Simulation summary

Within vdW-DF-cx, TlInCl₂ [C2/m] is found to have a cell volume of 460.2 Å³ and a number of atoms in the cell of 16.

Cd5ZnS5Se [P3m1] was studied in PET-OMAD-S (machine-learned potential), where its cell volume V (Z = 1) equals 292.2 Å³.

Within DFT (LDA), Hf₃ZrBi₂P₂ [P3m1] is found to have a unit cell volume of 164.2 Å³ and a number of atoms in the cell of 8.

Within DFT-HSE06, Mg2HgZnS4 [P3m1] is found to have a conventional cell volume of 182.3 Å³, a number of formula units Z of 1 and a volume per atom of 22.78 Å³.

Within DFT-PBEsol, ScMo2B4 [Immm] is found to have a cell volume of 137.5 Å³ and a number of formula units Z of 2.

Within DFT-r2SCAN, TiNi₃Ge₂ [P6₃/mmc] is found to have a unit cell volume of 150.8 Å³ and a number of atoms in the cell of 12.

Within r2SCAN+D3(BJ), Ta₃Pd₂Zn [P4mm] is found to have a cell volume V (6 atoms) of 94.75 Å³ and a volume per atom of 15.79 Å³.

Within r2SCANh, LiBeBN2 [Cccm] is found to have a volume of the conventional unit cell of 194.2 Å³ and a number of formula units Z of 4.

MgCd2Te2Se [P1] was studied in DFT-r2SCAN, where its unit-cell volume (Z = 2) equals 388.2 Å³.

Within DFT-r2SCAN, MnCrNbTe₄ [Cm] is found to have a unit cell volume of 356.3 Å³ and a number of atoms in the cell of 14.

LaRu₂Cd₂B [P4/mmm] was studied in DFT (LDA), where its cell volume (6 atoms) equals 105.4 Å³.

PbY2ZrO6 [I-42m] was studied in DFT-PBEsol, where its unit-cell volume equals 284.9 Å³ and its number of atoms in the cell equals 20.

Within PBE+D3, K₆BiSbS₈ [Cm] (remark: doubtful) is found to have a conventional cell volume (Z = 2) of 933.0 Å³ and a volume per atom of 29.16 Å³.

Within SevenNet-l3i5 (machine-learned potential), NbZr₃O₈ [Pmm2] is found to have a unit-cell volume of 139.3 Å³, a number of atoms in the cell of 12 and a volume per atom of 11.61 Å³.

BeZn₂Te₂Se [Cm] was studied in DFT-r2SCAN, where its cell volume V equals 592.1 Å³ and its number of formula units Z equals 4.

Within PBE+U, EuSiAs [Pnma] is found to have a volume of the unit cell of 636.5 Å³ and a number of formula units Z of 8.

Within MS1, BaCo2C2 [I4/mmm] is found to have a unit cell volume (Z = 2) of 132.3 Å³.

Within DFT-r2SCAN, Ca4Cd3 [I4/mmm] is found to have a cell volume of 419.7 Å³ and a number of formula units Z of 2.

CsMnFeP2 [Cmme] was studied in r2SCAN+rVV10, where its conventional cell volume equals 454.2 Å³ and its number of formula units Z equals 4.

cubic Laves phase ZrNi₂ was studied in DFT-PBEsol, where its volume of the conventional unit cell equals 324.6 Å³ and its number of formula units Z equals 8.

Within SOGGA11, Cs3H2F [Cmmm] is found to have a unit-cell volume of 1049 Å³ and a number of formula units Z of 4.

KLiNb₂O₆ [R3] was studied in MACE-MPA-0 (machine-learned potential), where its cell volume V (hexagonal axes) equals 452.9 Å³ and its number of formula units Z equals 3.

Within r2SCAN+rVV10, BeZn₃Hg₂S₅Se [Cm] is found to have a unit-cell volume (Z = 2) of 498.3 Å³.

Within optB86b-vdW, YCu₂ [Imma] is found to have a unit cell volume of 210.6 Å³ and a number of formula units Z of 4.

wurtzite beryllium oxide was studied in PBEsol+D3(BJ), where its volume of the conventional unit cell (4 atoms) equals 27.09 Å³.

Within DFT-r2SCAN, WMo₂VO₈ [P2/m] is found to have a unit cell volume of 128.1 Å³, a number of formula units Z of 1 and a volume per atom of 10.68 Å³.

Within DFT-r2SCAN, MnFeRhSi [F-43m] is found to have a unit-cell volume (16 atoms) of 195.2 Å³ and a volume per atom of 12.20 Å³.

Within DFT-r2SCAN, Ta₂As [P4/nmm] is found to have a unit cell volume (Z = 2) of 106.7 Å³.

CuGaGe13Si17 [Pm] was studied in DFT-r2SCAN, where its unit cell volume equals 674.2 Å³ and its number of atoms in the cell equals 32.

Within DFT-r2SCAN, HfSi (hafnium monosilicide) [Cmcm] is found to have a unit cell volume (Z = 4) of 135.0 Å³.

MgSc2MnO6 [R-3] was studied in DFT-HSE06, where its volume of the unit cell (hexagonal axes, Z = 3) equals 315.9 Å³.

Bi₂Al₅Se₈Br₅ [P3m1] was studied in r2SCAN+D4, where its unit cell volume equals 569.2 Å³ and its number of atoms in the cell equals 20.